crystal & symmetry & method & remark & result \\
\hline
Fe5Ge3O12 & Fdd2 & HSE06 hybrid DFT & - & maximum absolute site-projected moment within Fe spheres 4.01 μB; maximum absolute site-projected moment within O spheres 0.13 μB \\
monoclinic WCoSmNaO₆ & P2₁, No. 4 & HSE06 hybrid DFT & 4f moments left out & maximum absolute site-projected moment within Co spheres 2.62 μB \\
orthorhombic Rb₂F₃ & Cmc2₁, No. 36 & HSE06 hybrid DFT & - & maximum absolute site-projected moment within F spheres 0.53 μB \\
monoclinic FeCoYb₂O₆ & C2/m, No. 12 & HSE06 hybrid DFT & - & maximum absolute site-projected moment within Fe spheres 3.98 μB; maximum absolute site-projected moment within Yb spheres 0.99 μB; maximum absolute site-projected moment within Co spheres 0.13 μB; maximum absolute site-projected moment within O spheres 0.10 μB \\
triclinic PaCr₂BeO₆ & P1, No. 1 & HSE06 hybrid DFT & - & maximum absolute site-projected moment within Cr spheres 3.03 μB \\
monoclinic VSnSrO₅ & C2/c, No. 15 & HSE06 hybrid DFT & - & maximum absolute site-projected moment within V spheres 0.72 μB \\
monoclinic MnCl₃ & C2/c, No. 15 & HSE06 hybrid DFT & - & maximum absolute site-projected moment within Mn spheres 3.70 μB \\
monoclinic Ir₂O₅ & C2/c, No. 15 & HSE06 hybrid DFT & - & maximum absolute site-projected moment within O spheres 0.41 μB; maximum absolute site-projected moment within Ir spheres 0.29 μB \\